Simulation summary

Formula  Symmetry  Case  Method  Result
AgAsGeO5  C2/c, No. 15  at 300 K  r²SCAN  frequency ω at which the normalized cumulative κ_L reaches 50% 64 cm⁻¹; frequency ω at which the normalized cumulative κ_L reaches 90% 302 cm⁻¹
As2La2Pd  P6_3/mmc, No. 194  -  AM05  calculated band gap 0.0 eV
Hf4N  Pm-3m, No. 221  (110) slab, half a layer of Hf2N termination above 2 Hf  r²SCAN  surface energy γ 2.3 J/m2
MgSc3Zn4  I4/mmm, No. 139  -  r²SCAN  g(E_F) 0.40 per eV per atom